Computed values

According to PET-OMat-S (machine-learned potential), Co₄Si₅Ta (P4/mmm) has a unit-cell volume (10 atoms) of 117.2 Å³ and a volume per atom of 11.72 Å³.
At the LDA level, Fe₉PdPt₂ (P4/mmm) shows a unit-cell volume (12 atoms) of 142.7 Å³.
At the PBE level, TiYO3 (P3m1) shows a unit-cell volume (5 atoms) of 60.61 Å³.
At the r²SCAN level, Al₃FeZr₂ (R3̄m) shows a unit-cell volume (hexagonal axes, Z = 3) of 305.3 Å³ and a volume per atom of 16.96 Å³.
At the PET-OMAD-S (machine-learned potential) level, Ge₃SiZr₂ (C2) shows a unit-cell volume of 207.5 Å³, a number of formula units Z of 2 and a volume per atom of 17.29 Å³.
At the AM05 level, CZr₃ (R3̄c) shows a unit-cell volume (hexagonal axes, 24 atoms) of 441.6 Å³ and a volume per atom of 18.40 Å³.
At the PBEsol level, SrCaBr2 (R-3m) shows a unit-cell volume (hexagonal axes, 12 atoms) of 452.5 Å³.
At the optB86b-vdW level, F₇In₂Tl₃ (P1) shows a unit-cell volume of 237.6 Å³ and a number of formula units Z of 1.
At the HSE06 level, CePt (Cmcm) shows a unit-cell volume (Z = 4) of 196.6 Å³ and a volume per atom of 24.58 Å³.
At the r²SCAN level, Al₆O₁₂Pt₅ (P6̄2m) shows a unit-cell volume (23 atoms) of 245.4 Å³.
According to r²SCAN, AsCaCuLaP (Cm) has a unit-cell volume (Z = 6) of 748.8 Å³.
At the HSE06 level, Rb2KInIBr3 (Pm) shows a unit-cell volume (8 atoms) of 335.7 Å³.
According to LDA, BBaRu (P4/nmm) has a unit-cell volume (6 atoms) of 147.7 Å³ and a volume per atom of 24.61 Å³.
At the r²SCAN level, SnGe2Si (R3m) shows a unit-cell volume (hexagonal axes, 12 atoms) of 299.0 Å³.
At the GAM level, AgCdHfZr (P4mm) shows a unit-cell volume of 87.05 Å³, a number of formula units Z of 1 and a volume per atom of 21.76 Å³.
At the r2SCAN+rVV10 level, Ta43Se7S10 (C2/m) shows a unit-cell volume of 2113 Å³ and a number of atoms in the cell of 120.